Simulation summary

fluorite-type MgF2; DFT-LDA; volume of the unit cell (Z = 4) 114.5 Å³; volume per atom 9.544 Å³